Calculated properties

DFT (r2SCAN) gives OsSeS in Pmn21 a density of 9.79 g/cm³, an energy above competing phases of 40 meV/atom and a cohesive energy of 4.88 eV/atom.
r²SCAN+rVV10 predicts that monoclinic Rb1 S5 Sb1 Y2 in No. 14 has a density of 3.82 g/cm³, an energy above competing phases of 19 meV/atom and a cohesive energy of 4.80 eV/atom.
DFT (r2SCAN) predicts that orthorhombic americium chromium boride (AmCrB4) in No. 65 has a density of 9.25 g/cm³, a cohesive energy of 5.59 eV/atom and a states at Fermi level of 0.467 per eV per atom.
DFT (r2SCAN) predicts that monoclinic lithium neodymium titanium oxide (Li2Nd2Ti3O10) in No. 14 has a density of 5.25 g/cm³ and an energy above competing phases of 4 meV/atom.
r²SCAN+rVV10 gives TaNS in P63mc a density of 7.78 g/cm³ and a cohesive energy of 6.54 eV/atom.
r²SCAN+U predicts that BaTm2NiO5 in Immm has a density of 8.58 g/cm³ and an energy above competing phases of 17 meV/atom.
DFT (r2SCAN) predicts that tetragonal Gd-Ni-Sn compound GdNi2Sn2 in No. 129 has a density of 8.83 g/cm³, an energy above competing phases of -18 meV/atom, a cohesive energy of 4.47 eV/atom and a states at Fermi level of 0.47 per eV per atom.
DFT-PBEsol gives face-centered cubic Ag (-1.5% equibiaxial strain in (001)) (remark: doubtful: the k-mesh, or the interpolation on it, may be too coarse) a density of 10.84 g/cm³, a mean distance to the nearest neighbour of 2.823 Å, a shortest distance from Ag to its first shell of neighbours of 2.823 Å and a strain normal to the (001) plane of 2.368 %. In the lab, unstrained Ag (Fm-3m) shows a density of 10.5 g/cm³ (bulk).
DFT (r2SCAN) predicts that Cu4NiS4 in I4/m has a density of 4.89 g/cm³, an energy above competing phases of 41 meV/atom, a cohesive energy of 3.84 eV/atom and a states at Fermi level of 0.59 per eV per atom.
DFT (r2SCAN) gives hexagonal Ca-Ir-Ga compound CaIr3Ga2 in No. 191 a density of 12.16 g/cm³, a cohesive energy of 5.41 eV/atom and a states at Fermi level of 0.60 per eV per atom.
DFT (r2SCAN) gives cubic Nb-In-Pt compound Nb6InPt in No. 200 (1/1 superlattice) a density of 10.06 g/cm³, a mean distance to the nearest neighbour of 2.630 Å, a lattice constant a of 5.232 Å, a mean distance from Pt to its 12 nearest neighbours of 2.906 Å and a mean distance from In to its 12 nearest neighbours of 2.944 Å.
r²SCAN+rVV10 gives tetragonal barium silver selenide (BaAg2Se2) in No. 141 a density of 5.89 g/cm³, an energy above competing phases of 60 meV/atom and a cohesive energy of 3.78 eV/atom.